Calculated properties

According to r²SCAN, cubic Mg4ZnCd3In4 (space group P-43m) has a unit cell volume of 289.3 Å³, a number of formula units Z of 1 and a volume per atom of 24.11 Å³.
At the GGA-PBEsol level, tetragonal ZrHfN2 (space group P4/mmm) shows a unit cell volume of 46.24 Å³ and a number of formula units Z of 1.
According to HSE06, trigonal AuGeSb (space group P3m1) has a unit cell volume of 65.33 Å³ and a number of formula units Z of 1.
At the r²SCAN+rVV10 level, monoclinic KLiGaI3 (space group P2_1/m) shows a unit cell volume of 451.6 Å³ and a number of atoms in the cell of 12.
According to PBE+D3(BJ), monoclinic In6Se5S (space group Cm) has a unit cell volume of 691.7 Å³ and a number of atoms in the cell of 24.
According to PET-OMat-S (machine-learned potential), TaCu3 (space group P-6m2) has a unit cell volume of 55.61 Å³ and a number of formula units Z of 1.
At the GGA-PBEsol level, PtCu2Sn2 (space group P-6m2) shows a unit cell volume of 90.15 Å³, a number of formula units Z of 1 and a volume per atom of 18.03 Å³.
According to HSE06, LaFeO3 (space group Imma) has a unit cell volume of 243.6 Å³ and a number of atoms in the cell of 20.